Pd3PtAl3Si (No. 146) by DFT-PBEsol -> phonon-limited TCR at 300 K 0.37 % per K
Heusler Ru2VGa by DFT-PBEsol -> phonon-limited TCR at 300 K 0.38 % per K